Simulation summary

crystal & symmetry & theory & result \\
\hline
Ba2MgZn4In3 & No. 115 & r2SCAN meta-GGA & ε2^inter(0.5 eV) 48; ε2^inter(0.75 eV) 33; ε2^inter(1 eV) 25; ε2^inter(1.25 eV) 21; ε2^inter(1.5 eV) 18; ε2^inter(2 eV) 20 \\
Pr9Sb5O5 & P4/n & r2SCAN+rVV10 & ε2^inter(0.5 eV) 6.6; ε2^inter(0.75 eV) 2.3; ε2^inter(1 eV) 2.1; ε2^inter(1.25 eV) 2.1; ε2^inter(1.5 eV) 2.7; ε2^inter(2 eV) 6.5 \\
CuAlSe2 & No. 160 & r2SCAN meta-GGA & ε2^inter(3 eV) 3.7; ε2^inter(5 eV) 7.1 \\
Y4AgIn3 & P4/mmm & r2SCAN meta-GGA & ε2^inter(0.5 eV) 32; ε2^inter(0.75 eV) 29; ε2^inter(1 eV) 35; ε2^inter(1.25 eV) 31; ε2^inter(1.5 eV) 26; ε2^inter(2 eV) 21 \\
Y4SbSe2 & No. 63 & r2SCAN+rVV10 & ε2^inter(3 eV) 6.7; ε2^inter(5 eV) 7.5 \\
AgSnSe2 & No. 123 & r2SCAN meta-GGA & ε2^inter(0.5 eV) 33; ε2^inter(0.75 eV) 27; ε2^inter(1 eV) 7.7; ε2^inter(1.25 eV) 2.4; ε2^inter(1.5 eV) 1.6; ε2^inter(2 eV) 8.6 \\
Ba2Y2Bi2S & No. 139 & r2SCAN+rVV10 & ε2^inter(0.5 eV) 30; ε2^inter(0.75 eV) 13; ε2^inter(1 eV) 8.1; ε2^inter(1.25 eV) 6.0; ε2^inter(1.5 eV) 5.1; ε2^inter(2 eV) 9.6 \\
SrMnCuAs2 & No. 119 & r2SCAN meta-GGA & ε2^inter(3 eV) 9.5; ε2^inter(5 eV) 8.1 \\
LaMg5Pd2 & No. 71 & r2SCAN meta-GGA & ε2^inter(3 eV) 5.5; ε2^inter(5 eV) 3.2 \\
La3Hf & I4/mmm & r2SCAN meta-GGA & ε2^inter(3 eV) 10; ε2^inter(5 eV) 4.2 \\
La6CSe3S2 & C2/m & r2SCAN+rVV10 & ε2^inter(0.5 eV) 52; ε2^inter(0.75 eV) 23; ε2^inter(1 eV) 10; ε2^inter(1.25 eV) 4.2; ε2^inter(1.5 eV) 2.3; ε2^inter(2 eV) 2.9 \\
SrRuIrSn2 & P4/nmm & r2SCAN meta-GGA & ε2^inter(0.5 eV) 45; ε2^inter(0.75 eV) 32; ε2^inter(1 eV) 37; ε2^inter(1.25 eV) 25; ε2^inter(1.5 eV) 24; ε2^inter(2 eV) 18 \\